| Compound | Space group | Method | Result |
|---|---|---|---|
| monoclinic LiDyW2O8 | P2/c | r²SCAN | mean Bader basin volume (Li) 3.4 Å³; mean Bader basin volume (Dy) 13.3 Å³; mean Bader basin volume (W) 9.0 Å³; mean Bader basin volume (O) 13.8 Å³ |
| monoclinic La4Al13 | C2/m | r²SCAN | mean Bader basin volume (La) 24.3 Å³; mean Bader basin volume (Al) 21.4 Å³ |
| ScNbSb | Pnma | r²SCAN | mean Bader basin volume (Sc) 12.4 Å³; mean Bader basin volume (Nb) 20.6 Å³; mean Bader basin volume (Sb) 30.5 Å³ |
| hexagonal NaIr3B2 | P6/mmm | r²SCAN | mean Bader basin volume (Na) 8.2 Å³; mean Bader basin volume (Ir) 18.9 Å³; mean Bader basin volume (B) 6.6 Å³ |
| tetragonal Mg3Rh2 | P4/mbm | r²SCAN | mean Bader basin volume (Mg) 6.2 Å³; mean Bader basin volume (Rh) 32.4 Å³ |
| Mg3MoN4 | Pmn21 | r²SCAN | mean Bader basin volume (Mg) 5.3 Å³; mean Bader basin volume (Mo) 11.4 Å³; mean Bader basin volume (N) 18.7 Å³ |
| trigonal AgFe2I6Cl2 | P-3 | r2SCAN+U+rVV10 | mean Bader basin volume (Ag) 19.4 Å³; mean Bader basin volume (Fe) 13.5 Å³; mean Bader basin volume (I) 44.3 Å³; mean Bader basin volume (Cl) 35.4 Å³ |
| rhombohedral La8PtSe4S3 | R-3m | r2SCAN+rVV10 | mean Bader basin volume (La) 22.9 Å³; mean Bader basin volume (Pt) 35.2 Å³; mean Bader basin volume (Se) 32.6 Å³; mean Bader basin volume (S) 28.5 Å³ |